Simulation summary

Crystal, Space group, Case, Method, Remark, Result, experimental value
FeTiTaO₆ (iron titanium tantalum oxide), P4₂nm, -, r2SCAN+U and HSE06, -, highest polar LO phonon frequency 816 cm⁻¹, -
intermetallic SrLa₅Au₆, Cmmm, -, r²SCAN, -, unscreened Drude plasma frequency ħω_p 4.33 eV; smallest eigenvalue of the unscreened plasma frequency tensor 4.11 eV; energy of the lowest-lying plasmon 10.69 eV; localized surface plasmon resonance quality factor −ε_1/ε_2 at 633 nm 0.46; solar absorptance of an opaque sample 38 %; fraction of daylight transmitted by a 10-nm-thick film 41 %, -
C₁₂H₁₁FO₄S, P1̄, -, r2SCAN+rVV10, -, average net Bader charge per C atom 0.26 e; average net Bader charge per H atom 0.10 e; average net Bader charge per O atom -1.22 e; average net Bader charge per S atom 1.37 e; average net Bader charge per F atom -0.69 e, -
K2MoO4, C2/m, "(20-1) surface, ending in K over O", r²SCAN, -, vertical relaxation of surface potassium (negative towards the centre of the slab) -0.18 Å, -
HoPt₂Si₂ (holmium platinum silicide), P4/nmm, -, r²SCAN, -, ε_2^inter(3 eV) 10; ε_2^inter(5 eV) 8.8, -
Bi₄SiSe₇, P3̄m1, -, r2SCAN+SOC, "The undoped crystal's own electrons and holes change the coefficient by 10 μV/K or more up to 10¹⁹ per cm³ at 300 K, up to 10²⁰ at 600 K and up to 10²¹ at 900 K, and the second set's often at heavier doping and lower temperature too. Those values, of which some even have their sign reversed, hang on the gap, and on giving electrons and holes the same relaxation time. r2SCAN usually makes a gap too narrow. HSE06 gives these bands a gap of 0.22 eV", a-axis electrical conductivity per relaxation time σ/τ of the undoped material at room temperature 0.27 ×10¹⁸ per Ω m s; a-axis electrical conductivity per relaxation time σ/τ of the undoped material at 600 K 2.1 ×10¹⁸ per Ω m s; a-axis electrical conductivity per relaxation time σ/τ of the undoped material at 900 K 4.9 ×10¹⁸ per Ω m s, -
InGa₂Al₃As₆ (indium gallium aluminum arsenide), R3, "As-site Se (site 2 of 4), 1 of 24 replaced", mBJ, -, computed largest eigenvalue gap in the neighborhood of the Fermi level 1.569 eV; computed occupied-unoccupied gap 0.000 eV, -
intermetallic ScZrCoNi, F4̄3m, -, r²SCAN, -, bulk elastic modulus 120 GPa, -
Pnma LaGaO3(110) on P63mc BeO(0001)A, -, -, r2SCAN+rVV10 with HSE06 band edges, -, valence band step from BeO to LaGaO₃ 3.56 eV; conduction band step from BeO to LaGaO₃ -0.53 eV, -
LiZrPdAl, F-43m, -, HSE06, -, computed E_g (direct) 1.45 eV; computed band gap including spin-orbit coupling 1.07 eV, -
intermetallic LaRhPtAl₂, P4/nmm, -, r²SCAN, -, Drude plasma frequency 3.71 eV; rms Fermi velocity ⟨v_F²⟩^(1/2) 4.49 ×10⁵ m/s; ρλ 17.6 ×10⁻¹⁶ Ω m²; minimum plasma energy ħω_p 2.83 eV; plasma frequency along the direction where it is highest 4.08 eV; resistivity scaling figure of merit ρλ for the best axis 14.4 ×10⁻¹⁶ Ω m², -
bismuth niobate, C2/c, -, r²SCAN, -, ε(0) 60.0, "BiNbO4 (Pnna): static permittivity = 41 (ceramic, sintered at 920 C with ZnO-B2O3 aid, microwave frequency)"
Ca₁₀Pt₇Ge₃ (calcium platinum germanide), P6₃/mcm, -, r²SCAN, -, ratio of absorption cross-section to particle volume for a small sphere suspended in water at wavelengths of 400 to 700 nm 24 μm²/μm³; ratio of absorption cross-section to particle volume for a small sphere suspended in water at wavelengths of 700 to 1350 nm 5.1 μm²/μm³, -
Ca4Rh2CuZn, P-6m2, -, r2SCAN+rVV10, -, main component V_zz of the EFG tensor at Cu 1.71 ×10²¹ V/m²; asymmetry parameter of the electric field gradient at Cu 0.00; absolute value of the nuclear quadrupole coupling constant of copper 9.08 MHz; maximum copper nuclear quadrupole resonance (NQR) frequency 4.54 MHz; main component V_zz of the EFG tensor at Zn 7.69 ×10²¹ V/m²; asymmetry parameter of the electric field gradient at Zn 0.00, -
BaS2, Immm, +3.6% biaxial strain in the (010) plane, WC, -, E_strain 17.54 meV atom⁻¹; avg. in-plane stress (+ = tension) 2.463 GPa, -
Na3Mn2ScSe6, C2/m, -, HSE06, -, computed single-spin-channel band gap 2.60 eV, -
ScThI6, P-31m, -, r2SCAN+rVV10, -, E_f -1.39 eV/atom, -
intermetallic YPt, Cmcm, -, r²SCAN, -, reflectance at 450 nm 49 %; reflectance at 550 nm 47 %; reflectance at 633 nm 40 %; reflectance at 650 nm 41 %, -
HfTaSi (hafnium tantalum silicide), P4/nmm, -, "r2SCAN, intrinsic part, bands filled at 300 K", -, "intrinsic spin Hall conductivity calculated with r²SCAN -588 ħ/e S/cm; σ_SH (r2SCAN, spin ∥ spin current) 149 ħ/e S/cm", -
Mg6SiO8, Fm-3m, (100) surface, r²SCAN, -, surface energy γ 1.04 J m⁻², -
intermetallic CaNiIn₂, Cmcm, -, the RPA on formation and cohesion (on r2SCAN's orbitals), from fcc In, formation energy E_f at the RPA level -0.37 eV/atom, -
LaBi3Te6, P21/m, -, r2SCAN+rVV10, -, average net Bader charge per La atom 1.71 e; average net Bader charge per Bi atom 0.81 e; average net Bader charge per Te atom -0.69 e, -
Rb₁₀Te₄S, I4/m, -, r2SCAN+rVV10, -, energy above hull (E_hull) 15 meV atom⁻¹; E_coh 2.62 eV/atom; calculated density 3.23 g/cm³; heat of formation with spin-orbit effects included -1.185 eV/atom, -
In₂GaI₅ (indium gallium iodide), Cm, -, r2SCAN+rVV10, -, energy above hull (E_hull) 85 meV atom⁻¹; E_coh 2.42 eV/atom; calculated density 4.36 g/cm³; heat of formation with spin-orbit effects included -0.459 eV/atom, -
Sc₅AsTe₅, C2/m, -, PBEsol, -, average DOS within approximately ±0.4 eV of the Fermi level 0.371 states/eV per atom, -
RbK2PtO2, Pnnm, -, r²SCAN, -, volume per atom 23.2 Å^3/atom, -
Hf₆FeGe₂ (hafnium iron germanide), P31m, "neutral vacancy on the Hf sublattice (14-fold site), 27-atom host supercell", r²SCAN, -, largest displacement of a host atom 0.360 Å, -
amorphous (HfO₂)₀.₆₀₁(Y₂O₃)₀.₁₅₆(SiO₂)₀.₂₄₃, -, -, r2SCAN with HSE06's shift, a learned potential made the glass, computed Tauc band gap 5.642 eV; n (λ = 633 nm) 1.955, -
(NH4)2VF5, Pnma, -, HSE06, -, computed bandgap 3.79 eV, -
amorphous (Ta₂O₅)₀.₂₂₇(HfO₂)₀.₄₂₉(GeO₂)₀.₂₇(WO₃)₀.₀₇₄, -, -, r2SCAN+rVV10, a learned potential made the glass, glass-limit thermal conductivity at room temperature from Cahill's formula 0.76 W m-1 K-1; high-temperature limit of the Cahill-Pohl minimum thermal conductivity 0.82 W m-1 K-1; longitudinal sound velocity 4.06 km/s; shear-wave velocity V_S 2.19 km/s, -
interface of GaAs₁₋ₓSbₓ (x = 0.875) with GaSb on a (110) GaSb substrate, -, -, HSE06+SOC, -, conduction band step from GaAs₀.₁₂₅Sb₀.₈₇₅ to GaSb 0.227 eV; valence band step from GaSb to GaAs₀.₁₂₅Sb₀.₈₇₅ -0.024 eV; computed bandgap of GaAs₀.₁₂₅Sb₀.₈₇₅ 0.390 eV; computed bandgap of GaSb 0.593 eV, -
Rb₄Al₂S₅ (rubidium aluminum sulfide), Pna2₁, -, r2SCAN+rVV10 and r2SCAN, signs depend on the cell's orientation, piezoelectric matrix element e15 (stress-charge form) -0.23 C/m2; piezoelectric matrix element e24 (stress-charge form) -0.13 C/m2; piezoelectric matrix element e31 (stress-charge form) -0.03 C/m2; piezoelectric matrix element e32 (stress-charge form) -0.13 C/m2; piezoelectric matrix element e33 (stress-charge form) 0.08 C/m2, -